Crystal, Symmetry, Method, Result
InAl3As3Sb, Cm, r2SCAN meta-GGA, unit cell volume 413.5 Å³; number of formula units Z 2
Fr2KScBr2Cl4, I4/mmm, r2SCAN meta-GGA, unit cell volume 698.6 Å³; number of atoms in the cell 20
GaAlAs2, Cm, DFT (PBEsol), unit cell volume 736.0 Å³; number of atoms in the cell 32
Cu2ZnSiSe3S, Cm, r2SCAN meta-GGA, unit cell volume (16 atoms) 323.7 Å³